Crystal	Symmetry	Case	Method	Remark	Result
Tl2Pt2O7	Fd-3m	electrons	HSE06+SOC	-	S (600 K, doping 1e+18 cm⁻³) -482 μV/K; S (600 K, doping 1e+19 cm⁻³) -287 μV/K; S (600 K, doping 1e+20 cm⁻³) -118 μV/K
K2Si4O9	P63/m	electrons	r2SCAN+SOC	-	S (600 K, doping 1e+18 cm⁻³) -484 μV/K; S (600 K, doping 1e+19 cm⁻³) -289 μV/K; S (600 K, doping 1e+20 cm⁻³) -117 μV/K
Pb3Zn3(TeO6)(PO4)2	P321	electrons	HSE06+SOC	-	S (600 K, doping 1e+18 cm⁻³) -508 μV/K; S (600 K, doping 1e+19 cm⁻³) -312 μV/K; S (600 K, doping 1e+20 cm⁻³) -135 μV/K
SrAg6F8	#148	n-type carriers	r2SCAN+SOC	The undoped crystal's own electrons and holes change the coefficient by 10 μV/K or more up to 10¹⁸ per cm³ at 900 K, and the second set's often at heavier doping and lower temperature too. Those values hang on the gap, and on giving electrons and holes the same relaxation time. r2SCAN usually makes a gap too narrow. HSE06 gives these bands a gap of 2.39 eV	S (600 K, doping 1e+18 cm⁻³) -523 μV/K; S (600 K, doping 1e+19 cm⁻³) -327 μV/K; S (600 K, doping 1e+20 cm⁻³) -147 μV/K
P2TeSe6	R3	holes	r2SCAN+SOC	The undoped crystal's own electrons and holes change the coefficient by 10 μV/K or more up to 10¹⁸ per cm³ at 900 K, and the second set's often at heavier doping and lower temperature too. Those values hang on the gap, and on giving electrons and holes the same relaxation time. r2SCAN usually makes a gap too narrow. HSE06 gives these bands a gap of 1.58 eV	S (600 K, doping 1e+18 cm⁻³) 734 μV/K; S (600 K, doping 1e+19 cm⁻³) 535 μV/K; S (600 K, doping 1e+20 cm⁻³) 338 μV/K; S (600 K, doping 1e+21 cm⁻³) 146 μV/K
magnesium molybdate (MgMoO4)	#63	holes	HSE06+SOC	-	S (600 K, doping 1e+18 cm⁻³) 665 μV/K; S (600 K, doping 1e+19 cm⁻³) 467 μV/K; S (600 K, doping 1e+20 cm⁻³) 275 μV/K; S (600 K, doping 1e+21 cm⁻³) 116 μV/K
PbSe3	#11	holes	r2SCAN+SOC	The undoped crystal's own electrons and holes change the coefficient by 10 μV/K or more up to 10¹⁸ per cm³ at 300 K, up to 10¹⁹ at 600 K and up to 10²⁰ at 900 K, and the second set's often at heavier doping and lower temperature too. Those values hang on the gap, and on giving electrons and holes the same relaxation time. r2SCAN usually makes a gap too narrow. HSE06 gives these bands a gap of 0.39 eV	S (600 K, doping 1e+18 cm⁻³) 121 μV/K; S (600 K, doping 1e+19 cm⁻³) 285 μV/K; S (600 K, doping 1e+20 cm⁻³) 236 μV/K; S (600 K, doping 1e+21 cm⁻³) 78 μV/K
Ta4Ir5Sb5	#82	holes	r2SCAN+SOC	The undoped crystal's own electrons and holes change the coefficient by 10 μV/K or more up to 10¹⁸ per cm³ at 900 K, and the second set's often at heavier doping and lower temperature too. Those values hang on the gap, and on giving electrons and holes the same relaxation time. HSE06 gives these bands a gap of 1.53 eV	S (600 K, doping 1e+18 cm⁻³) 704 μV/K; S (600 K, doping 1e+19 cm⁻³) 506 μV/K; S (600 K, doping 1e+20 cm⁻³) 310 μV/K; S (600 K, doping 1e+21 cm⁻³) 128 μV/K
pyrite-type zinc peroxide	-	n-type carriers	HSE06+SOC	-	S (600 K, doping 1e+18 cm⁻³) -813 μV/K; S (600 K, doping 1e+19 cm⁻³) -615 μV/K; S (600 K, doping 1e+20 cm⁻³) -416 μV/K; S (600 K, doping 1e+21 cm⁻³) -216 μV/K
BaMg2Pb2	#129	holes	r2SCAN+SOC	The undoped crystal's own electrons and holes change the coefficient by 10 μV/K or more up to 10²¹ per cm³ at 300 K, up to 10²¹ at 600 K and up to 10²¹ at 900 K, and the second set's often at heavier doping and lower temperature too. Those values, of which some even have their sign reversed, hang on the overlap, and on giving electrons and holes the same relaxation time. r2SCAN can close a real gap. HSE06 gives these bands no gap	S (600 K, doping 1e+18 cm⁻³) -36 μV/K; S (600 K, doping 1e+19 cm⁻³) -37 μV/K; S (600 K, doping 1e+20 cm⁻³) -41 μV/K; S (600 K, doping 1e+21 cm⁻³) -64 μV/K
3R-Lu2CCl2	-	n-type carriers	HSE06+SOC	-	S (600 K, doping 1e+18 cm⁻³) -664 μV/K; S (600 K, doping 1e+19 cm⁻³) -466 μV/K; S (600 K, doping 1e+20 cm⁻³) -268 μV/K; S (600 K, doping 1e+21 cm⁻³) -81 μV/K
silica (SiO2)	#20	holes	r2SCAN+SOC	-	S (600 K, doping 1e+18 cm⁻³) 775 μV/K; S (600 K, doping 1e+19 cm⁻³) 576 μV/K; S (600 K, doping 1e+20 cm⁻³) 378 μV/K; S (600 K, doping 1e+21 cm⁻³) 188 μV/K
Rb3(CO3)F	#167	holes	HSE06+SOC	The holes are so heavy that they may hop rather than move in bands, which the calculation assumes	S (600 K, doping 1e+18 cm⁻³) 769 μV/K; S (600 K, doping 1e+19 cm⁻³) 570 μV/K; S (600 K, doping 1e+20 cm⁻³) 372 μV/K; S (600 K, doping 1e+21 cm⁻³) 170 μV/K
HfTi2Pd4As4	#6	holes	HSE06+SOC	-	S (600 K, doping 1e+18 cm⁻³) 4 μV/K; S (600 K, doping 1e+19 cm⁻³) 4 μV/K; S (600 K, doping 1e+20 cm⁻³) 9 μV/K; S (600 K, doping 1e+21 cm⁻³) 44 μV/K
Cd3BeS4	#121	holes	HSE06+SOC	-	S (600 K, doping 1e+18 cm⁻³) 690 μV/K; S (600 K, doping 1e+19 cm⁻³) 492 μV/K; S (600 K, doping 1e+20 cm⁻³) 302 μV/K; S (600 K, doping 1e+21 cm⁻³) 142 μV/K
Cs2KRhF6	#225	n-type carriers	r2SCAN+SOC	-	S (600 K, doping 1e+18 cm⁻³) -790 μV/K; S (600 K, doping 1e+19 cm⁻³) -592 μV/K; S (600 K, doping 1e+20 cm⁻³) -393 μV/K; S (600 K, doping 1e+21 cm⁻³) -195 μV/K
rock-salt erbium bismuthide	-	holes	r2SCAN+SOC	The undoped crystal's own electrons and holes change the coefficient by 10 μV/K or more up to 10²¹ per cm³ at 300 K, up to 10²¹ at 600 K and up to 10²¹ at 900 K, and the second set's often at heavier doping and lower temperature too. Those values, of which some even have their sign reversed, hang on the overlap, and on giving electrons and holes the same relaxation time. r2SCAN can close a real gap. In the DFT code and without spin-orbit coupling, HSE06 gives these bands no gap	S (600 K, doping 1e+18 cm⁻³) -12 μV/K; S (600 K, doping 1e+19 cm⁻³) -12 μV/K; S (600 K, doping 1e+20 cm⁻³) -12 μV/K; S (600 K, doping 1e+21 cm⁻³) -1 μV/K
Ag2HgGeO4	#42	n-type carriers	r2SCAN+SOC	The undoped crystal's own electrons and holes change the coefficient by 10 μV/K or more up to 10¹⁹ per cm³ at 300 K, up to 10²⁰ at 600 K and up to 10²⁰ at 900 K, and the second set's often at heavier doping and lower temperature too. Those values hang on the overlap, and on giving electrons and holes the same relaxation time. r2SCAN can close a real gap. HSE06 gives these bands a gap of 0.81 eV	S (600 K, doping 1e+18 cm⁻³) -48 μV/K; S (600 K, doping 1e+19 cm⁻³) -48 μV/K; S (600 K, doping 1e+20 cm⁻³) -55 μV/K
perovskite lanthanum indate	-	holes	r2SCAN+SOC	-	S (600 K, doping 1e+18 cm⁻³) 751 μV/K; S (600 K, doping 1e+19 cm⁻³) 553 μV/K; S (600 K, doping 1e+20 cm⁻³) 360 μV/K; S (600 K, doping 1e+21 cm⁻³) 192 μV/K
Te3SeO8	#2	n-type carriers	r2SCAN+SOC	-	S (600 K, doping 1e+18 cm⁻³) -685 μV/K; S (600 K, doping 1e+19 cm⁻³) -487 μV/K; S (600 K, doping 1e+20 cm⁻³) -292 μV/K; S (600 K, doping 1e+21 cm⁻³) -119 μV/K
CaRu2As2	I4/mmm	electrons	r2SCAN+SOC	The undoped crystal's own electrons and holes change the coefficient by 10 μV/K or more up to 10²¹ per cm³ at 300 K, up to 10²¹ at 600 K and up to 10²¹ at 900 K, and the second set's often at heavier doping and lower temperature too. Those values hang on the overlap, and on giving electrons and holes the same relaxation time. r2SCAN can close a real gap. HSE06 gives these bands no gap	S (600 K, doping 1e+18 cm⁻³) -3 μV/K; S (600 K, doping 1e+19 cm⁻³) -3 μV/K; S (600 K, doping 1e+20 cm⁻³) -3 μV/K; S (600 K, doping 1e+21 cm⁻³) -2 μV/K
hexagonal gallium telluride	#194	n-type carriers	r2SCAN+SOC	The undoped crystal's own electrons and holes change the coefficient by 10 μV/K or more up to 10¹⁸ per cm³ at 600 K and up to 10¹⁹ at 900 K, and the second set's often at heavier doping and lower temperature too. Those values hang on the gap, and on giving electrons and holes the same relaxation time. r2SCAN usually makes a gap too narrow. HSE06 gives these bands a gap of 0.78 eV	S (600 K, doping 1e+18 cm⁻³) -426 μV/K; S (600 K, doping 1e+19 cm⁻³) -323 μV/K; S (600 K, doping 1e+20 cm⁻³) -146 μV/K
Sn5O2(PO4)2	#2	n-type carriers	r2SCAN+SOC	-	S (600 K, doping 1e+18 cm⁻³) -580 μV/K; S (600 K, doping 1e+19 cm⁻³) -383 μV/K; S (600 K, doping 1e+20 cm⁻³) -190 μV/K; S (600 K, doping 1e+21 cm⁻³) -59 μV/K
silver bismuthate (AgBiO3)	#148	n-type carriers	HSE06+SOC	-	S (600 K, doping 1e+18 cm⁻³) -54 μV/K; S (600 K, doping 1e+19 cm⁻³) -55 μV/K; S (600 K, doping 1e+20 cm⁻³) -53 μV/K
Sr(BF4)2	P-3m1	electrons	HSE06+SOC	-	S (600 K, doping 1e+18 cm⁻³) -537 μV/K; S (600 K, doping 1e+19 cm⁻³) -340 μV/K; S (600 K, doping 1e+20 cm⁻³) -158 μV/K; S (600 K, doping 1e+21 cm⁻³) -45 μV/K
Al5P3S3	Pmm2	electrons	HSE06+SOC	-	S (600 K, doping 1e+18 cm⁻³) -555 μV/K; S (600 K, doping 1e+19 cm⁻³) -359 μV/K; S (600 K, doping 1e+20 cm⁻³) -181 μV/K; S (600 K, doping 1e+21 cm⁻³) -57 μV/K
AsTe	P-3m1	holes	r2SCAN+SOC	The undoped crystal's own electrons and holes change the coefficient by 10 μV/K or more up to 10¹⁹ per cm³ at 300 K, up to 10²⁰ at 600 K and up to 10²⁰ at 900 K, and the second set's often at heavier doping and lower temperature too. Those values, of which some even have their sign reversed, hang on the overlap, and on giving electrons and holes the same relaxation time. r2SCAN can close a real gap	S (600 K, doping 1e+20 cm⁻³) 57 μV/K
CsHoS2	#166	holes	DFT-HSE06	-	S (600 K, doping 1e+18 cm⁻³) 674 μV/K; S (600 K, doping 1e+19 cm⁻³) 477 μV/K; S (600 K, doping 1e+20 cm⁻³) 284 μV/K; S (600 K, doping 1e+21 cm⁻³) 130 μV/K
Dion–Jacobson phase CsSr2Nb3O10	-	n-type carriers	r2SCAN+SOC	-	S (600 K, doping 1e+18 cm⁻³) -493 μV/K; S (600 K, doping 1e+19 cm⁻³) -295 μV/K; S (600 K, doping 1e+20 cm⁻³) -104 μV/K
hexagonal Y2O2S	P-3m1	holes	HSE06+SOC	-	S (600 K, doping 1e+18 cm⁻³) 684 μV/K; S (600 K, doping 1e+19 cm⁻³) 486 μV/K; S (600 K, doping 1e+20 cm⁻³) 292 μV/K; S (600 K, doping 1e+21 cm⁻³) 114 μV/K
SrZnTeO5	#15	n-type carriers	HSE06+SOC	-	S (600 K, doping 1e+18 cm⁻³) -456 μV/K; S (600 K, doping 1e+19 cm⁻³) -262 μV/K; S (600 K, doping 1e+20 cm⁻³) -100 μV/K
cesium cadmium nitrite (CsCd(NO2)3)	#146	n-type carriers	HSE06+SOC	The electrons are so heavy that they may hop rather than move in bands, which the calculation assumes	S (600 K, doping 1e+18 cm⁻³) -884 μV/K; S (600 K, doping 1e+19 cm⁻³) -686 μV/K; S (600 K, doping 1e+20 cm⁻³) -487 μV/K; S (600 K, doping 1e+21 cm⁻³) -287 μV/K